DFT results

Compound & Symmetry & Method & Remark & Result \\
\hline
NaCrSe$_{2}$ & R3m, no. 160 & HSE06 & another spin order may be lower & total magnetic moment 3.0 μB per formula unit \\
Ba2LaSbO6 & R-3 & PBEsol & - & net moment 0.00 μB/formula unit \\
MgWOsZn & F-43m & r²SCAN & - & net moment 0.00 μB/formula unit \\
LaNiB & Pbca, no. 61 & r²SCAN & - & total magnetic moment per formula unit 0.00 μB \\
CuHg & Pm-3m, no. 221 & r²SCAN & - & magnetic moment per formula unit 0.00 μB \\
L10 CoNi & - & PBEsol & - & magnetic moment 2.32 μB/formula unit \\
Sm2Ir2Al & Immm & r²SCAN & 4f moments left out & magnetic moment 0.00 μB/formula unit \\
ScZr$_{5}$Ni$_{3}$ & Fmmm, no. 69 & r²SCAN & - & magnetic moment 0.00 μB/formula unit \\
Cr$_{2}$N & P-31m, no. 162 & r²SCAN & - & total spin moment 0.00 μB/formula unit \\
Pb$_{2}$ZnF$_{6}$ & Fmm2, no. 42 & HSE06 & - & total magnetic moment 0.00 μB/formula unit \\
Ca$_{2}$GaSiC$_{6}$ & R3m, no. 160 & r²SCAN & - & magnetic moment per formula unit 0.00 μB \\
TiTa$_{8}$Sn & R3m, no. 160 & r²SCAN & - & magnetic moment per formula unit 0.54 μB \\
OsIr & P-6m2, no. 187 & r²SCAN & - & net moment 0.00 μB/formula unit \\
Zn$_{7}$O$_{6}$S & P2$_{1}$, no. 4 & r²SCAN & - & total spin moment per formula unit 0.00 μB \\
VPt2Ga & P63/mmc & HSE03 & another spin order may be lower & magnetic moment 1.91 μB per formula unit \\
AgNbMoO$_{6}$ & P-42$_{1}$m, no. 113 & PBE0 & - & magnetic moment 0.00 μB/formula unit \\